DFT results

| Crystal | Space group | Functional | Cell volume (hexagonal axes, 12 atoms) [Å³] | Volume per atom [Å³] |
|---|---|---|---|---|
| In₂PSb | No. 160 | DFT (PBEsol) | 358.3 | 29.86 |